DFT results

Within r²SCAN+rVV10, the (110) face of Ca<sub>3</sub>SbP (Pm-3m) is found to have an E<sub>vac</sub> − E<sub>VBM</sub> of 2.72 eV.
Within r²SCAN, the (10-1) face of CuTi<sub>2</sub>O<sub>2</sub>(PO<sub>4</sub>)<sub>2</sub> (P2<sub>1</sub>/c) (TiO<sub>2</sub> termination above O, from the bulk band edges) is found to have an E<sub>vac</sub> − E<sub>VBM</sub> of 7.12 eV.
The (10-2) surface of K2Fe(SO4)2·6H2O (P21/c) (ending in half a plane of H over half a plane of H and H, from the bulk band edges) was studied in HSE, where its E<sub>vac</sub> − E<sub>VBM</sub> equals 4.88 eV.
The (010) face of magnesium silver indium selenide (MgAgInSe<sub>3</sub>) (Cm) (8.5 Å film) was studied in LAK, where its E<sub>vac</sub> − E<sub>VBM</sub> equals 5.99 eV.
Experiment gives SnS (Pnma) a surface ionisation energy of 4.71 eV (single crystal, 300 K, XPS). The (010) surface of SnS (Cmcm) (ending in Sn over S, from the bulk band edges) was studied in HSE, where its E<sub>vac</sub> − E<sub>VBM</sub> equals 5.06 eV.
The (010) face of aluminum tantalum oxide (AlTaO<sub>4</sub>) (Cmmm) was studied in r²SCAN, where its E<sub>vac</sub> − E<sub>VBM</sub> equals 7.46 eV.
The (110) face of chalcopyrite CuGaSe<sub>2</sub> was studied in r²SCAN, where its E<sub>vac</sub> − E<sub>VBM</sub> equals 5.28 eV.
The (10-10) face of γ-In<sub>2</sub>Se<sub>3</sub> (Se termination above In<sub>2</sub>Se<sub>3</sub>, from the bulk band edges) was studied in r²SCAN+rVV10, where its E<sub>vac</sub> − E<sub>VBM</sub> equals 6.04 eV.
The (001) surface of LaRhS3 (Pnma) (ending in S over La, from the bulk band edges) was studied in r²SCAN, where its E<sub>vac</sub> − E<sub>VBM</sub> equals 4.84 eV.
Within HSE, the (001) surface of C16H12CdN10S2 (P-1) (ending in H over CH, H, half a plane of C, half a plane of C, N, C and C, from the bulk band edges) is found to have an E<sub>vac</sub> − E<sub>VBM</sub> of 5.45 eV.
The (100) surface of Li5La5Si4N12 (P-4b2) (ending in Si over LiN, from the bulk band edges) was studied in r²SCAN, where its E<sub>vac</sub> − E<sub>VBM</sub> equals 4.35 eV.
Within GGA-PBEsol, the (110) surface of BaZrF6 (Cmme) (9.5 Å film) is found to have an E<sub>vac</sub> − E<sub>VBM</sub> of 8.40 eV.
The (100) face of silver gallium sulfide (AgGaS<sub>2</sub>) (Pna2<sub>1</sub>) (S termination above Ag, from the bulk band edges) was studied in HSE, where its E<sub>vac</sub> − E<sub>VBM</sub> equals 6.78 eV.
Within r²SCAN+rVV10, the (001) face of CdZnTeSe (Cc) (Cd (out of CdZn) termination above TeSe, from the bulk band edges) is found to have an E<sub>vac</sub> − E<sub>VBM</sub> of 5.29 eV.
The (100) face of BiCuSF<sub>2</sub> (Cmcm) (BiCuSF<sub>2</sub> termination above BiCuSF<sub>2</sub>, from the bulk band edges) was studied in HSE, where its E<sub>vac</sub> − E<sub>VBM</sub> equals 6.36 eV.
Within r²SCAN+U, the (21-34) surface of CaVO2 (R-3m) (ending in CaVO2 over CaVO2, from the bulk band edges) is found to have an E<sub>vac</sub> − E<sub>VBM</sub> of 2.49 eV.